Computed values

| Formula | Space group | System | lab value | Theory | Remark | Result |
|---|---|---|---|---|---|---|
| orthorhombic MgMoTeO6 | P21212 | - | - | HSE06 | - | calculated least direct gap 4.28 eV |
| hexagonal V4GeAsN2 | P-6m2 | - | - | r2SCAN | - | log moment slope with log volume 3.97; hydrostatic bulk modulus 159 GPa |
| orthorhombic Ag5Si | Amm2 | +2% uniaxial deformation along [100] | - | PBEsol | - | density of states within about 0.2 eV of the Fermi level 0.315 states/eV per atom; energy relative to the unstrained cell 1.702 meV/atom; uniaxial stress, positive in tension 1.786 GPa |
| tetragonal CaW4C4(110) | I4/m | - | - | PBEsol | - | work function 2.46 eV |
| monoclinic BiCoSnO5 | C2/c | - | - | r2SCAN+U | - | quadrupole coupling size (Co) 156 MHz; highest NQR line (Co) 33.5 MHz; field gradient Vzz (Sn) 9.71 ×10²¹ V/m²; field gradient's asymmetry (Sn) 0.51 |
| orthorhombic CsTlPdBr4 | Pmmm | - | - | r2SCAN+rVV10 | - | calculated band gap 1.36 eV |
| hexagonal KAs4O6(N3) | P6/mmm | - | - | r2SCAN | - | mean Bader charge (K) 0.91 e; mean Bader charge (As) 1.77 e; mean Bader charge (O) -1.20 e; mean Bader charge (N) -0.27 e |
| AgCu(NH3)4(SCN)3 | C2/m | - | - | r2SCAN+rVV10 shifted to the HSE06 gap | - | refractive index at long wavelengths 1.81; electronic permittivity 3.26; refractive index at 589 nm 1.84; birefringence at long wavelengths 0.270; birefringence at 589 nm 0.293; Abbe number 31 |
| ScAgBi2 | P4/mmm | - | - | r2SCAN | - | mean Bader basin volume (Sc) 13.3 Å³; mean Bader basin volume (Ag) 22.1 Å³; mean Bader basin volume (Bi) 31.2 Å³ |
| wurtzite AlAs | P63mc | Si on Al's site | - | r2SCAN with HSE06 band edges | - | unpaired electrons (charge +1) 0.00; unpaired electrons (charge 0) 1; unpaired electrons (charge -1) 0.00 |
| monoclinic NbO2 | P21/c | - | NbO2 (low-temperature tetragonal, I41/a): electronic permittivity 7.4 (along c, 298 K, IR reflectance oscillator fit) | HSE06 | - | electronic permittivity 12.0; refractive index 3.46; birefringence 0.899; reflectance below the gap 0.304; electronic polarisability 6.10 Å³ per formula unit |
| cubic CaRh3O4 | Pm-3n | - | - | r2SCAN | - | colour CIELAB (L*) 61; colour CIELAB (a*) -4; colour CIELAB (b*) 0.00; colour CIELAB (C*) 4 |
| triclinic Ag3CuSi2Te6 | P1 | temperature: 300, bands: hse06, carriers: holes, doping: 19 | - | strained cells' stresses (r2SCAN+rVV10) | - | longitudinal modulus, as AMSET was given it 71 GPa |
| orthorhombic PdPt3As | Cmcm | - | - | r2SCAN | - | field gradient Vzz (As) -3.52 ×10²¹ V/m²; field gradient's asymmetry (As) 0.44; quadrupole coupling size (As) 26.5 MHz; highest NQR line (As) 13.7 MHz |
| orthorhombic Sc6Ni2Pd(011) | Immm | spin-unpolarized | - | r2SCAN | - | surface energy 1.32 J/m2 |
| amorphous Si38Al2.9O16.5N42.6 | - | - | - | r2SCAN+rVV10 | a learned potential made the glass | electronic dielectric constant 3.61; static dielectric constant 8.13 |
| tetragonal Cs4Pr6C2I13 | I41/amd | - | - | r2SCAN+rVV10 | 4f levels left out | calculated band gap 0.00 eV |
| tetragonal TbFe2Si2 | I4/mmm | - | - | r2SCAN | - | mean spins with what they induce (Fe) 2.51 μB |
| tetragonal CaZrZn2 | P4/mmm | - | - | r2SCAN | - | absorption of a small sphere in water (400 to 700 nm) 18 μm²/μm³; absorption of a small sphere in water (700 to 1350 nm) 5.7 μm²/μm³ |
| trigonal AgInSe2 | P3m1 | - | AgInSe2 (I-42d): cohesive energy 3.122 eV per atom (mass spectrometry) | AFQMC on cohesion (with the RPA's size correction) | - | cohesive energy by AFQMC 3.14 eV per atom; share of the cohesive energy that comes from correlation 50 % |
| orthorhombic Bi12FeO20 | I222 | calculated at 300 K | - | r2SCAN+U | - | lattice thermal conductivity within one 100 nm grain (a) 0.79 W/(m K); lattice thermal conductivity within one 100 nm grain (b) 0.83 W/(m K); lattice thermal conductivity within one 100 nm grain (c) 0.87 W/(m K) |
| cubic Pd3CrSe4 | P-43m | - | - | HSE06 | - | calculated band gap 0.00 eV |
| CdHg3Te3Se | Cm | - | - | r2SCAN | - | volume 33.8 Å³/atom |
| orthorhombic Cu2CdGeSe4 | Pmn21 | - | - | r2SCAN shifted to the HSE06 gap | - | calculated onset above band gap 0.06 eV; onset of direct absorption at 10 per μm 2.06 eV; direct absorption at 589 nm 12 per μm; efficiency of an ideal solar cell 0.5 μm thick by direct absorption 29.1 % |
| tetragonal TiAl8 | I4/mmm | - | - | optB86b-vdW | - | density of states within about 0.2 eV of the Fermi level 0.565 states/eV per atom |
| orthorhombic Ba(NO3)Cl | Pnma | point defect S_{Cl}, chemical potential limit: equilibrium with host decomposition phases | - | r2SCAN with HSE06 band edges | - | formation energy with Fermi level at valence band top (charge +3) 5.08 eV; formation energy with Fermi level at valence band top (charge +2) 5.55 eV; formation energy with Fermi level at valence band top (charge +1) 6.49 eV; formation energy with Fermi level at valence band top (charge 0) 8.89 eV; formation energy with Fermi level at valence band top (charge -1) 11.77 eV |
| orthorhombic K3AlP2 | Ibam | - | - | PBEsol | doubtful | mean electronic relative permittivity 6.015; long-wavelength refractive index (mean over directions) 2.453 |
| trigonal LaAgP2Se6 | P-31c | - | - | r2SCAN+rVV10 | - | electron mass (in the ab plane) 0.70 m_e; electron mass (along c) 14 m_e |
| rhombohedral Tl4Dy3ErS8 | R-3m | - | - | r2SCAN+rVV10 | 4f levels left out | energy above hull 0.0 meV/atom; density 7.03 g/cm³; formation energy with spin-orbit coupling -1.703 eV/atom |
| tetragonal BeV2O6 | P43212 | - | - | HSE06 | - | magnetic moment 0.00 μB/atom |
| Ti4InGa | C2/m | - | - | MS-B86bl | - | density of states within about 0.2 eV of the Fermi level 0.772 states/eV per atom |
| tetragonal Pb5S2Se3 | I4/mmm | (001) plane strained biaxially by +1.5% | - | r2SCAN | - | energy relative to the unstrained cell 5.345 meV/atom; mean in-plane stress, positive in tension 1.931 GPa |